Computed values

Q: What does r2SCAN give for Ru3Al2Si (Cmmm)?
A: The elastic stiffness constant C44 is 138 GPa, the elastic stiffness constant C55 is 130 GPa and the elastic stiffness constant C66 is 127 GPa.

Q: What does r2SCAN give for NpO2(IO3) (Pna21)?
A: The elastic stiffness constant C44 is 58.5 GPa, the elastic stiffness constant C55 is 16.0 GPa and the elastic stiffness constant C66 is 21.7 GPa.

Q: What does r2SCAN give for ZnSrBaO3 (Cmcm) (remark: elastically unstable)?
A: The elastic stiffness constant C11 is 168 GPa, the elastic stiffness constant C12 is 50.5 GPa, the elastic stiffness constant C13 is 35.5 GPa, the elastic stiffness constant C22 is 110 GPa, the elastic stiffness constant C23 is 18.7 GPa and the elastic stiffness constant C33 is 56.3 GPa.

Q: What does r2SCAN give for Pt3Rh7 (C2/m)?
A: The elastic stiffness constant C11 is 474 GPa, the elastic stiffness constant C12 is 208 GPa, the elastic stiffness constant C13 is 158 GPa, the elastic stiffness constant C22 is 426 GPa, the elastic stiffness constant C23 is 210 GPa and the elastic stiffness constant C33 is 473 GPa.

Task: estimate the r2SCAN result for RuZn2Ga (P21/m).
Answer: elastic stiffness constant C11 213 GPa, elastic stiffness constant C12 125 GPa, elastic stiffness constant C13 73.1 GPa, elastic stiffness constant C22 257 GPa, elastic stiffness constant C23 101 GPa and elastic stiffness constant C33 286 GPa

Task: estimate the r2SCAN result for Mn4AsP3 (Pmm2).
Answer: elastic stiffness constant C11 130 GPa, elastic stiffness constant C13 30.6 GPa, elastic stiffness constant C23 49.2 GPa, elastic stiffness constant C33 131 GPa and elastic stiffness constant C44 67.5 GPa

Task: estimate the r2SCAN result for IrRuV2 (P2_1/m).
Answer: elastic stiffness constant C44 118 GPa, elastic stiffness constant C55 91.7 GPa, elastic stiffness constant C66 112 GPa and elastic stiffness constant C15 12.9 GPa

Task: estimate the r2SCAN result for TbLiO2 (Pnma).
Answer: elastic stiffness constant C11 228 GPa, elastic stiffness constant C12 74.1 GPa, elastic stiffness constant C13 95.3 GPa, elastic stiffness constant C22 240 GPa, elastic stiffness constant C23 68.7 GPa and elastic stiffness constant C33 201 GPa

Q: What does r2SCAN give for AlFe4 (I4/m) (remark: elastically unstable)?
A: The elastic stiffness constant C16 is -87.8 GPa.

Task: estimate the r2SCAN result for LaNi4Pd (Cmmm).
Answer: elastic stiffness constant C11 222 GPa, elastic stiffness constant C12 108 GPa, elastic stiffness constant C13 105 GPa, elastic stiffness constant C22 212 GPa, elastic stiffness constant C23 82.8 GPa and elastic stiffness constant C33 274 GPa

Task: estimate the r2SCAN result for PdNb2Ta2 (Fmmm).
Answer: elastic stiffness constant C11 227 GPa, elastic stiffness constant C12 168 GPa, elastic stiffness constant C13 172 GPa, elastic stiffness constant C22 230 GPa, elastic stiffness constant C23 162 GPa and elastic stiffness constant C33 279 GPa

Q: What does r2SCAN give for In2Pt9Co (P4/mmm)?
A: The elastic stiffness constant C11 is 295 GPa, the elastic stiffness constant C12 is 198 GPa, the elastic stiffness constant C13 is 190 GPa, the elastic stiffness constant C33 is 293 GPa, the elastic stiffness constant C44 is 85.1 GPa and the elastic stiffness constant C66 is 90.7 GPa.

Q: What does r2SCAN give for K2SnN6H12 (R-3)?
A: The elastic stiffness constant C15 is -4.5 GPa.

Q: What does r²SCAN+U give for Ti2V2O7 (P1)?
A: The elastic stiffness constant C24 is -5.3 GPa, the elastic stiffness constant C25 is 1.3 GPa, the elastic stiffness constant C26 is 25.3 GPa, the elastic stiffness constant C34 is -17.0 GPa, the elastic stiffness constant C35 is 10.7 GPa and the elastic stiffness constant C36 is 32.2 GPa.

Q: What does r2SCAN give for ZnCdO2 (Cmc2_1)?
A: The elastic stiffness constant C11 is 222 GPa, the elastic stiffness constant C12 is 81.9 GPa, the elastic stiffness constant C13 is 105 GPa, the elastic stiffness constant C22 is 165 GPa, the elastic stiffness constant C23 is 127 GPa and the elastic stiffness constant C33 is 224 GPa.

Task: estimate the r2SCAN result for RuV3 (Immm).
Answer: elastic stiffness constant C11 431 GPa, elastic stiffness constant C12 150 GPa, elastic stiffness constant C13 147 GPa, elastic stiffness constant C22 371 GPa, elastic stiffness constant C23 206 GPa and elastic stiffness constant C33 347 GPa

Q: What does r2SCAN give for CuNi2Ca4C5 (C2/m)?
A: The elastic stiffness constant C46 is 1.0 GPa.

Task: estimate the r²SCAN+rVV10 result for C24H20AlCl4P (I-4).
Answer: elastic stiffness constant C11 21.5 GPa, elastic stiffness constant C12 7.5 GPa, elastic stiffness constant C13 10.0 GPa, elastic stiffness constant C33 12.1 GPa, elastic stiffness constant C44 8.3 GPa and elastic stiffness constant C66 6.2 GPa

Q: What does r2SCAN give for TiIrP (Pnma)?
A: The elastic stiffness constant C44 is 115 GPa, the elastic stiffness constant C55 is 133 GPa and the elastic stiffness constant C66 is 107 GPa.

Task: estimate the r2SCAN result for BiCu6Y12 (Im-3).
Answer: elastic stiffness constant C11 74.3 GPa, elastic stiffness constant C12 44.7 GPa and elastic stiffness constant C44 28.6 GPa

Q: What does r2SCAN give for Mg2NiSi (P63/mmc)?
A: The elastic stiffness constant C11 is 213 GPa, the elastic stiffness constant C12 is 75.2 GPa, the elastic stiffness constant C13 is 38.3 GPa, the elastic stiffness constant C33 is 95.5 GPa and the elastic stiffness constant C44 is 60.2 GPa.

Q: What does r2SCAN give for Pd6LaCa (P-6m2)?
A: The elastic stiffness constant C11 is 145 GPa, the elastic stiffness constant C12 is 82.5 GPa, the elastic stiffness constant C13 is 82.3 GPa, the elastic stiffness constant C33 is 180 GPa and the elastic stiffness constant C44 is 28.7 GPa.

Task: estimate the r²SCAN+rVV10 result for tin(II) oxalate (C2/c).
Answer: elastic stiffness constant C46 8.5 GPa

Task: estimate the r²SCAN+U result for TiRhCrO6 (P4_2nm).
Answer: elastic stiffness constant C11 291 GPa, elastic stiffness constant C12 220 GPa, elastic stiffness constant C13 176 GPa, elastic stiffness constant C33 420 GPa, elastic stiffness constant C44 116 GPa and elastic stiffness constant C66 229 GPa

Task: estimate the r2SCAN result for Ga2Ni2La3 (Pbcm).
Answer: elastic stiffness constant C44 34.7 GPa, elastic stiffness constant C55 23.8 GPa and elastic stiffness constant C66 29.0 GPa

Task: estimate the r2SCAN result for Zn11MnLa (C2/m).
Answer: elastic stiffness constant C11 143 GPa, elastic stiffness constant C12 53.0 GPa, elastic stiffness constant C13 49.7 GPa, elastic stiffness constant C22 145 GPa, elastic stiffness constant C23 63.9 GPa and elastic stiffness constant C33 151 GPa

Task: estimate the r2SCAN result for Co3Pd (P63/mmc).
Answer: elastic stiffness constant C11 296 GPa, elastic stiffness constant C12 174 GPa, elastic stiffness constant C13 129 GPa, elastic stiffness constant C33 388 GPa and elastic stiffness constant C44 80.9 GPa

Task: estimate the r2SCAN result for Zn3RhSr4 (Pmm2).
Answer: elastic stiffness constant C44 21.0 GPa, elastic stiffness constant C55 15.2 GPa and elastic stiffness constant C66 15.7 GPa

Task: estimate the r²SCAN+rVV10 result for InAgBaP2 (C2/m) (remark: elastically unstable).
Answer: elastic stiffness constant C46 1.4 GPa

Q: What does r2SCAN give for Ga3AgY4 (P4/mmm)?
A: The elastic stiffness constant C11 is 127 GPa, the elastic stiffness constant C12 is 28.6 GPa, the elastic stiffness constant C13 is 56.8 GPa, the elastic stiffness constant C33 is 104 GPa, the elastic stiffness constant C44 is 51.1 GPa and the elastic stiffness constant C66 is 26.5 GPa.

Q: What does r²SCAN+rVV10 give for AuPd2F6 (C2/m)?
A: The elastic stiffness constant C44 is 8.6 GPa, the elastic stiffness constant C55 is 16.3 GPa, the elastic stiffness constant C66 is 18.7 GPa, the elastic stiffness constant C15 is 18.3 GPa, the elastic stiffness constant C25 is -2.3 GPa and the elastic stiffness constant C35 is 2.0 GPa.

Task: estimate the r2SCAN result for potassium cuprate(III) (Cmcm).
Answer: elastic stiffness constant C44 24.2 GPa, elastic stiffness constant C55 9.2 GPa and elastic stiffness constant C66 9.4 GPa